Calculated properties

When ZrPdSi [P-62m, No. 189] is calculated with GGA-PBEsol, the conventional cell volume is 145.1 Å³ and the number of formula units Z is 3.
When LaAl3 [Pm-3m] is calculated with r²SCAN, the conventional cell volume (4 atoms) is 87.52 Å³ and the volume per atom is 21.88 Å³.
When Zr3Tl [Pm-3n] is calculated with r²SCAN, the unit cell volume is 180.4 Å³, the number of atoms in the cell is 8 and the volume per atom is 22.55 Å³.
When beta-Bi$_2$O$_3$ is calculated with GGA-PBEsol, the unit cell volume is 335.1 Å³, the number of formula units Z is 4 and the volume per atom is 16.75 Å³.
When NiMo$_2$O$_7$ [P2$_1$, No. 4] is calculated with r2SCAN+U, the unit-cell volume is 331.2 Å³ and the number of formula units Z is 2.
When Hf$_2$Zr$_2$CN$_3$ [P4mm, No. 99] is calculated with r²SCAN, the conventional cell volume (Z = 1) is 96.66 Å³.
We ran r²SCAN on SrH2SnO2BrCl [Cm] and found that its unit cell volume (Z = 2) is 293.8 Å³.
When LiMnF$_4$ [P2$_1$/c, No. 14] is calculated with GGA-PBE, the unit cell volume is 138.5 Å³ and the number of formula units Z is 2.
We ran r²SCAN on BeHg$_3$Se$_2$Te$_2$ [Pmm2, No. 25] and found that its volume of the conventional unit cell (8 atoms) is 232.1 Å³.
When SrZnAl$_2$O$_5$ [C2, No. 5] is calculated with SevenNet-0+D3(BJ) (machine-learned potential), the volume of the unit cell (18 atoms) is 220.7 Å³.
We ran r²SCAN on CdMg$_3$Zn$_4$Se$_8$ [P3m1, No. 156] and found that its volume of the unit cell is 396.2 Å³, its number of formula units Z is 1 and its volume per atom is 24.77 Å³.
We ran GGA-PBEsol on CsBrF$_6$ [R-3m, No. 166] and found that its cell volume V (hexagonal axes, 24 atoms) is 457.0 Å³.
We ran GGA-PBEsol on BaSnO$_3$ [R-3, No. 148] and found that its volume of the conventional unit cell (hexagonal axes) is 479.8 Å³, its number of atoms in the cell is 30 and its volume per atom is 15.99 Å³.
When calcite CaCO$_3$ [R-3c, No. 167] is calculated with rVV10, the conventional cell volume (hexagonal axes, Z = 6) is 371.1 Å³ and the volume per atom is 12.37 Å³.
When YInF$_6$ [C2, No. 5] is calculated with SevenNet-l3i5+D3(BJ) (machine-learned potential), the unit cell volume (Z = 2) is 313.6 Å³.
We ran SevenNet-0 (machine-learned potential) on Mo$_2$PtNi [Pmm2, No. 25] and found that its unit cell volume (4 atoms) is 58.00 Å³.